Calculated properties

Crystal & Space group & System & Functional & Remark & Computed band-gap energy [eV] & experiment \\
\hline
CaYAlO₄ & I4mm, No. 107 & - & HSE & - & 5.14 & - \\
Li₃Tl & Fm3̄m, No. 225 & - & HSE & - & 0.00 & - \\
Pb₄PuTe₅ & I4/mmm, No. 139 & - & HSE & - & 0.00 & - \\
LiCuC2 & P4/mmm & - & HSE & doubtful & 1.23 & - \\
LaRh₆Sb₄ & P6̄m2, No. 187 & - & r²SCAN & - & 0.00 & - \\
In5Te6 & C2/m & -4.5% biaxial strain in the (010) plane, other dimensions held & HSE & - & 0.00 & - \\
metanatrolite (Na₂Al₂Si₃O₁₀) & C2, No. 5 & - & HSE & - & 6.43 & - \\
HfSi4Ge2C7 & Cm & - & evGW@r2SCAN & - & 1.91 & - \\
ordered PbS₀.₈Se₀.₂ & R3m, No. 160 & using the Hg₅S₄Se cell parameters & HSE & - & 0.53 & - \\
PoSe₂ & P3̄m1, No. 164 & - & HSE06+D3 & - & 0.60 & - \\
Co2PtNi3 & R-3m & (0001) surface, 6.2 Å film & HSE & - & 0.00 & - \\
BaCuBSe₃ & C2/m, No. 12 & - & DD-r2SCANH & - & 2.20 & - \\
Ba4SrTe5 & R-3m & +3.6% uniaxial strain along [0001], other dimensions held & r2SCAN+D4 & - & 2.00 & - \\
UFe₂Ge₂ & I4/mmm, No. 139 & +2% uniaxial strain parallel to [001] & PBEsol+SOC & - & 0.00 & unstrained UFe2Ge2 (ThCr2Si2 type, I4/mmm): band gap 0 eV (a metal, no gap) \\
Rb₂CN₂ & C2/m, No. 12 & - & MS0 & - & 3.47 & - \\
chalcopyrite ZnGeP2 & I-42d & - & evGW0@r2SCAN & - & 1.98 & band gap 2.2 eV (chalcopyrite, 298 K) \\
Ni7(PO4)6 & P-1 & - & r2SCAN+U & - & 0.00 & - \\
Lu2V2O7 & P1 & - & HSE & - & 1.70 & - \\
La₂GaSn₂ & C2/m, No. 12 & - & r²SCAN & - & 0.00 & - \\
Zr₅Cu₂Al & I4/mmm, No. 139 & (100) face, film thickness 10.7 Å & HSEsol & - & 0.00 & - \\
RuCd2H6 & Fm-3m & - & HSE & - & 3.92 & - \\
Ca₂CrO₃Br & P4/nmm, No. 129 & - & HSE12 & not the ground state & 4.33 & - \\
CS₁₄ & R3̄m, No. 166 & - & DFT-LDA & - & 2.44 & - \\
Ta₄CoCuAl₄ & Amm2, No. 38 & - & HSE12 & - & 0.00 & - \\